Calculated properties

We ran r2SCAN on the (11-21) surface of W5N6 in P63/mcm and found that its surface energy is 2.8 J/m2. We ran r2SCAN on a (100) slab of Si4Y3Zn4 in Immm (Si4Y3Zn4-terminated, with Si4Y3Zn4 beneath) and found that its surface energy is 1.5 J/m2. We ran r2SCAN on a (010) slab of double perovskite CaMoO6Sr2 (O-terminated, with O and Sr beneath) and found that its surface energy is 1.1 J/m2. When a (100) slab of Ba2O8Sn3 in C2/m is calculated with r2SCAN, the surface energy is 0.6 J/m2. When the (130) surface of KNd2CuS4 in Cmcm is calculated with r2SCAN, the surface energy is 0.5 J/m2. We ran r2SCAN on the (110) surface of Cs3SiF7 in P4/mbm and found that its surface energy is 0.2 J/m2. When the (001) surface of SrCu2SiS4 in I-42m (ending in half a plane of Cu over 2 S) is calculated with r2SCAN, the surface energy is 0.3 J/m2. When a (10-13) slab of AlRe3ScTa in P63mc is calculated with r2SCAN, the surface energy is 2.7 J/m2. We ran r2SCAN on a (102) slab of HMnTi in Pmma and found that its surface energy is 1.7 J/m2. We ran r2SCAN on a (100) slab of Mg2SSe2Zn in Cmc21 and found that its surface energy is 0.5 J/m2. We ran r2SCAN on the (201) surface of Zr5Pt2In4 in Pnnm and found that its surface energy is 1.5 J/m2. When a (100) slab of BaP8 in P-1 (P-terminated, with P beneath) is calculated with r2SCAN, the surface energy is 0.5 J/m2. We ran r2SCAN+U on a (10-17) slab of dolomite-type B2MnO6Sn and found that its surface energy is 1.0 J/m2. When the (10-1) surface of LiGdHg16Be2Se20 in P1 is calculated with r2SCAN+rVV10, the surface energy is 0.4 J/m2. We ran r2SCAN on a (101) slab of BeMgSe2 in I-42d and found that its surface energy is 0.7 J/m2. When a (110) slab of Ni4Rh in I4/mmm (film thickness 3.6 Å) is calculated with HSE06 (remark: doubtful: it includes the strain energy of another functional's geometry), the surface energy is 1.7 J/m2. When a (101) slab of HoIr2Si2 in I4/mmm (terminated by a half layer of Ho, with Ir beneath) is calculated with r2SCAN, the surface energy is 2.3 J/m2. We ran r2SCAN on a (110) slab of Ag2Ga3Mg2NaS8 in P2 and found that its surface energy is 0.6 J/m2. When a (010) slab of Na2PtS2 in Immm (film thickness 16.5 Å) is calculated with PBEsol, the surface energy is 0.5 J/m2. We ran r2SCAN on a (110) slab of thortveitite-type As2Mg2O7 (terminated by 2 O, with Mg beneath) and found that its surface energy is 0.6 J/m2. We ran r2SCAN on the (100) surface of Sr7Ga16PoTe16Se16 in P2 and found that its surface energy is 0.3 J/m2. We ran r2SCAN+rVV10 on a (310) slab of B2Fe5 in C2/c and found that its surface energy is 2.9 J/m2. When a (10-10) slab of AlBBaF2O3 in P-62c (terminated by a half layer of Ba, with O beneath) is calculated with r2SCAN, the surface energy is 0.9 J/m2. When a (100) slab of CuHfPdPt in I-4m2 (film thickness 5.9 Å) is calculated with r2SCAN+SOC, the surface energy is 2.2 J/m2. When a (011) slab of Cu5Pd5Sm2 in Cmmm is calculated with r2SCAN, the surface energy is 1.5 J/m2. We ran PET-MAD-S 1.6 (machine-learned potential) on a (010) slab of Al3As4Ga2P in Imm2 (film thickness 8.0 Å) and found that its surface energy is 0.8 J/m2. We ran PBEsol on a (103) slab of BiPbTl2 in P4mm and found that its surface energy is 0.3 J/m2. We ran r2SCAN on the (100) surface of CaLaPdAu in Amm2 (ending in half a plane of CaPd over LaAu) and found that its surface energy is 1.0 J/m2. We ran PET-MAD-S 1.6 (machine-learned potential) on a (110) slab of TeTi in Pnma (film thickness 9.7 Å) and found that its surface energy is 1.0 J/m2. We ran r2SCAN on a (3-1-21) slab of AlFe4Si3 in R3 and found that its surface energy is 2.0 J/m2. We ran r2SCAN on a (100) slab of BaO12Sr3Ti4 in I4mm (terminated by a half layer of Ti4O8, with BaSr3O4 beneath) and found that its surface energy is 1.3 J/m2. We ran SevenNet-l3i5 (machine-learned potential) on a (010) slab of CGeSi in Cm (film thickness 6.6 Å) and found that its surface energy is 0.8 J/m2.